Calculated properties

At the r2SCAN level, CaSc2MgZn4 in R-3m shows an avg. Bader charge (Ca) of 1.28 e, an avg. Bader charge (Sc) of 1.38 e, an avg. Bader charge (Mg) of 1.53 e and an avg. Bader charge (Zn) of -1.40 e. According to r2SCAN, YIr₂Ge₂ in P4/nmm, #129 has an avg. Bader charge (Y) of 1.83 e, an avg. Bader charge (Ir) of -1.22 e and an avg. Bader charge (Ge) of 0.31 e. At the r2SCAN level, LiIrPt2 in Cmmm shows an avg. Bader charge (Li) of 0.87 e, an avg. Bader charge (Ir) of -0.09 e and an avg. Bader charge (Pt) of -0.39 e. According to r2SCAN, iridium tetrafluoride in P2₁2₁2₁, #19 has an avg. Bader charge (Ir) of 2.18 e and an avg. Bader charge (F) of -0.55 e. At the r2SCAN+U+rVV10 level, KYCrCl6 in C2/c shows an avg. Bader charge (K) of 0.88 e, an avg. Bader charge (Y) of 2.18 e, an avg. Bader charge (Cr) of 1.40 e and an avg. Bader charge (Cl) of -0.74 e. At the r2SCAN level, NiCu₂Zn in I4̄m2, #119 shows an avg. Bader charge (Ni) of -0.16 e, an avg. Bader charge (Cu) of -0.05 e and an avg. Bader charge (Zn) of 0.26 e. According to r2SCAN+U, FeAs2O6 in C2/m has an avg. Bader charge (Fe) of 1.58 e, an avg. Bader charge (As) of 2.89 e and an avg. Bader charge (O) of -1.23 e. At the r2SCAN level, Er₂Au in Pnma, #62 shows an avg. Bader charge (Er) of 1.37 e and an avg. Bader charge (Au) of -2.74 e. According to r2SCAN, NbMoB in Cmcm has an avg. Bader charge (Nb) of 1.17 e, an avg. Bader charge (Mo) of -0.13 e and an avg. Bader charge (B) of -1.04 e. At the r2SCAN level, Sc₄MgCu₂Ag in R3̄m, #166 shows an avg. Bader charge (Sc) of 1.40 e, an avg. Bader charge (Mg) of 0.99 e, an avg. Bader charge (Cu) of -2.39 e and an avg. Bader charge (Ag) of -1.80 e. According to r2SCAN+rVV10, Tl₃TmY₂S₆ in C2/m, #12 has an avg. Bader charge (Tl) of 0.62 e, an avg. Bader charge (Tm) of 1.97 e, an avg. Bader charge (Y) of 2.02 e and an avg. Bader charge (S) of -1.31 e. According to r2SCAN, Ta2FeRh in P4/mmm has an avg. Bader charge (Ta) of 0.94 e, an avg. Bader charge (Fe) of -0.70 e and an avg. Bader charge (Rh) of -1.18 e. At the r2SCAN+rVV10 level, Ag3BO3 in P63/mmc shows an avg. Bader charge (Ag) of 0.61 e, an avg. Bader charge (B) of 2.40 e and an avg. Bader charge (O) of -1.41 e. According to r2SCAN, Hf3Nb2Ga3 in P63/mcm has an avg. Bader charge (Hf) of 1.14 e, an avg. Bader charge (Nb) of 0.54 e and an avg. Bader charge (Ga) of -1.50 e. At the r2SCAN level, Ti2Ni-type Mg₂Pd shows an avg. Bader charge (Mg) of 1.46 e and an avg. Bader charge (Pd) of -2.91 e. According to r2SCAN, Co₄Ni₂Pd₃ in C2/m, #12 has an avg. Bader charge (Co) of 0.25 e, an avg. Bader charge (Ni) of 0.03 e and an avg. Bader charge (Pd) of -0.35 e. According to r2SCAN, HfNiAl₂ in Cmcm, #63 has an avg. Bader charge (Hf) of 1.36 e, an avg. Bader charge (Ni) of -3.24 e and an avg. Bader charge (Al) of 0.94 e. At the r2SCAN level, V₄Mo₃Cr in P4/mmm, #123 shows an avg. Bader charge (V) of 0.59 e, an avg. Bader charge (Mo) of -0.67 e and an avg. Bader charge (Cr) of -0.35 e. At the r2SCAN level, Sc₂Fe₅SiB₂ in Pbam, #55 shows an avg. Bader charge (Sc) of 1.49 e, an avg. Bader charge (Fe) of -0.17 e, an avg. Bader charge (Si) of -0.33 e and an avg. Bader charge (B) of -0.89 e. At the r2SCAN+rVV10 level, Tl₄PbSe₃ in I4/mcm, #140 shows an avg. Bader charge (Tl) of 0.45 e, an avg. Bader charge (Pb) of 0.90 e and an avg. Bader charge (Se) of -0.90 e. At the r2SCAN+rVV10 level, NaLi₂LaBr₆ in R3, #146 shows an avg. Bader charge (Na) of 0.88 e, an avg. Bader charge (Li) of 0.91 e, an avg. Bader charge (La) of 2.03 e and an avg. Bader charge (Br) of -0.79 e. At the r2SCAN level, Nb₁₀Ge₆P in P3̄1m, #162 shows an avg. Bader charge (Nb) of 0.87 e, an avg. Bader charge (Ge) of -1.21 e and an avg. Bader charge (P) of -1.48 e. At the r2SCAN level, Na3CuO2 in Ibam shows an avg. Bader charge (Na) of 0.83 e, an avg. Bader charge (Cu) of 0.36 e and an avg. Bader charge (O) of -1.43 e. At the r2SCAN level, BaYCuSeS₂ in Cmcm, #63 shows an avg. Bader charge (Ba) of 1.49 e, an avg. Bader charge (Y) of 1.99 e, an avg. Bader charge (Cu) of 0.35 e, an avg. Bader charge (Se) of -1.21 e and an avg. Bader charge (S) of -1.31 e.